Simulation summary

With PBEsol, we obtain for rhombohedral Cu6Mn3Ni6Sc (space group R3, rhombohedral) a unit cell volume (hexagonal axes, 48 atoms) of 573.6 Å³. With r2SCAN, we obtain for orthorhombic CaHf3N5 (space group Cmcm, orthorhombic) a unit cell volume of 460.8 Å³, a number of atoms in the cell of 36 and a volume per atom of 12.80 Å³. Calculations on hexagonal HHgRhSr (space group P-6m2, hexagonal) with PBEsol yield a volume of the conventional unit cell of 71.80 Å³ and a number of formula units Z of 1. Calculations on SiWO5 (space group I4mm) with r2SCAN yield a unit-cell volume (14 atoms) of 205.0 Å³ and a volume per atom of 14.64 Å³.